First-principles data

crystal, space group, theory, conventional cell volume (hexagonal axes) [Å³], number of formula units Z, volume per atom [Å³]
Sc2AsSe, "R-3m, #166", r²SCAN, 246.1, 3, 20.51